Simulation summary

Crystal  Space group  System  Theory  Remark  Result
C₁₁H₈Br₃O₇Re  P1̄  -  r²SCAN+rVV10  -  Bader partial charge averaged over Re sites 1.67 e; Bader partial charge averaged over H sites 0.28 e; Bader partial charge averaged over C sites 0.42 e; Bader partial charge averaged over O sites -1.21 e; Bader partial charge averaged over Br sites -0.02 e
TlCl4  C2/m  -  r²SCAN+rVV10  -  EFG tensor eigenvalue V_zz for Tl 1.65 ×10²¹ V/m²; Tl quadrupolar asymmetry parameter η_Q 0.43
monoclinic As₂Te₃ (100)/cubic AgBr (100) interface  -  -  r²SCAN+rVV10 with HSE06 band edges  -  valence band lineup (As₂Te₃ measured from AgBr) 0.602 eV; conduction band lineup (As₂Te₃ measured from AgBr) -0.677 eV
TaPtSi  Pnma  -  HSE12  -  calculated energy band gap 0.00 eV
B2SbAs  Cm  Cm order with 44% unlike pairs  PET-MAD-S 1.6 (machine-learned potential)  -  volume per atom 15.9 Å³/atom
BaCe₂CuS₅  I4/mcm  -  r2SCAN  -  m_e* in the ab plane 9.5 m_0; effective electron mass in the c direction 28 m_0
Y4Rh7Sb6  Im-3m  -  r2SCAN  -  modulus of rigidity 60 GPa; modulus of elasticity 155 GPa
Zn₂MnTe₃  Cc  -  r²SCAN+rVV10 and PBEsol+U  signs depend on the cell's orientation  d11 coefficient 0.4 pC/N; d12 coefficient -0.4 pC/N; d13 coefficient -0.1 pC/N; d15 coefficient 1.1 pC/N; d24 coefficient 1.6 pC/N; d26 coefficient -0.8 pC/N
Dion–Jacobson perovskite RbSr₂Nb₃O₁₀  -  negative charge carriers (e⁻)  r²SCAN with spin–orbit coupling  -  thermopower S with 1e+18 carriers/cm³ at 600 K -494 uV/K; thermopower S with 1e+19 carriers/cm³ at 600 K -295 uV/K; thermopower S with 1e+20 carriers/cm³ at 600 K -104 uV/K
CsIn₃O₅  Pnma  -  r²SCAN with spin–orbit coupling  -  spin-orbit-induced spin splitting in the valence band 0.00 meV; valence-band spin-splitting constant 0.00 eV Å; spin splitting Δ_CB 0.00 meV; CB spin-splitting coefficient α 0.00 eV Å
Na₂Co(PO₄)F  Pbcn  -  r²SCAN+U  -  net magnetic moment μ 0.00 μ_B/atom
Hf₅Au₆In₇  P3m1  -  r2SCAN  -  heat of formation -0.45 eV atom⁻¹
VCo₆Al₅  Cmmm  -  r2SCAN  -  resistivity–mean free path product along the worst axis 79.7 ×10⁻¹⁶ Ω m²
C10H12S3  C2/m  -  r²SCAN+rVV10  -  average Bader volume of C 9.3 Å³; average Bader volume of H 6.7 Å³; average Bader volume of S 25.3 Å³
Cu₂RhSe₄(001)  P2/m  11.4 Å thick film  PBEsol+DMFT  -  long-time d-shell moment in the paramagnet (maximum over sites) 0.023 μ_B; largest equal-time local magnetic moment of any d shell 1.189 μ_B; mass enhancement m*/m 1.015
Ba₆In₂O(100)  Fm3̄m  terminated by Ba₄O over Ba  r2SCAN  -  E_vac − E_F 2.51 eV